At the DFT-r2SCAN level, tetragonal Ga2Al (P4/mmm) shows a V/N of 17.8 A^3/atom.